Calculated properties

Calculations on V6PdGa [Pm-3, No. 200] with r2SCAN yield a magnetization M of 0.0 μ_B/atom.